Computed values

When β-potassium tetrahydroborate is calculated with MACE-MPA-0 (machine-learned potential), the unit-cell volume is 148.1 Å³, the number of atoms in the cell is 12 and the volume per atom is 12.34 Å³.
We ran PBEsol on BeHgS2 (#8) and found that its unit-cell volume is 301.9 Å³ and its number of atoms in the cell is 16.